Simulation summary

Q: What does r2SCAN give for AgMg<sub>4</sub>(AsO<sub>4</sub>)<sub>3</sub> [I-42d]?
A: The shear modulus is 61.7 GPa, the Young's modulus is 159 GPa, the Poisson ratio is 0.29, the density is 4.57 g/cm³, the hydrostatic bulk modulus is 125 GPa and the universal anisotropy index is 0.28.

Q: What does r2SCAN give for Pt2GaGe [P21/m]?
A: The shear modulus is 60.8 GPa, the Young's modulus is 161 GPa, the Poisson ratio is 0.32, the density is 13.7 g/cm³, the hydrostatic bulk modulus is 144 GPa and the universal anisotropy index is 0.82.